Computed values

tetragonal TiTaCrRh (space group P4mm) / r²SCAN / interband imaginary permittivity ε″ at 3 eV: 19 / interband imaginary permittivity ε″ at 5 eV: 15
cubic thorium dodecaboride (space group Fm-3m) / r²SCAN / interband imaginary permittivity ε″ at 0.5 eV: 8.3 / interband imaginary permittivity ε″ at 0.75 eV: 7.0 / interband imaginary permittivity ε″ at 1 eV: 8.1 / interband imaginary permittivity ε″ at 1.25 eV: 6.5 / interband imaginary permittivity ε″ at 1.5 eV: 3.2 / interband imaginary permittivity ε″ at 2 eV: 4.9